DFT results

We ran r²SCAN on Ge3InLa9S21 (R3) and found that its distance to the next valence band is 0.00 eV.
We ran r2SCAN+rVV10 on At2BrTi (Amm2) and found that its distance to the next valence band is 0.86 eV.
When NpO12Ta3Tl2 (R-3m) is calculated with r²SCAN, the distance to the next valence band is 0.27 eV.
When AgRbSe3Th (Cmcm) is calculated with r2SCAN+rVV10, the distance to the next valence band is 0.08 eV.
We ran r²SCAN on LiO16Rb3Ti7 (P1) and found that its distance to the next valence band is 0.17 eV.
We ran r²SCAN on Ga4K2O7 (P-31m) and found that its distance to the next valence band is 0.00 eV.
When Ca7Cl12S (R-3) is calculated with r2SCAN+rVV10, the distance to the next valence band is 0.00 eV.
We ran r2SCAN+rVV10 on PdSe6Br2 (P-1) and found that its distance to the next valence band is 0.35 eV.
When RbSrZnCl5 (C2/c) is calculated with r2SCAN+rVV10, the distance to the next valence band is 0.00 eV.
When C7H8N2O2 (P-1) is calculated with r2SCAN+rVV10, the distance to the next valence band is 0.03 eV.
When O6PbTiW (P-31c) is calculated with r²SCAN, the distance to the next valence band is 1.14 eV.
We ran r2SCAN+rVV10 on Cs2NaErBr6 (Fm-3m) and found that its distance to the next valence band is 0.00 eV.